Within HISS, Cu1 Fe1 Sb2 Te2 (Pmc2_1) (remark: not the ground state) is found to have a net magnetic moment of 3.0 μB per formula unit.

Ba16 O32 Rh1 Zr7 (P4/mmm) was studied in r2SCAN0 (remark: the magnetic order is undecided), where its net magnetic moment equals 1.00 μB per formula unit.

Ag2 As1 Mn2 S6 (C2/c) was studied in HSE06 (remark: doubtful: the cells may differ in a second way, such as a distortion that only some of them made, so their differences needn't come from the stated change; another spin order may be lower), where its net magnetic moment equals 7.00 μB per formula unit.

Within r2SCAN, Sb1 Te1 Ti1 (Immm) is found to have a net magnetic moment of 0.00 μB per formula unit.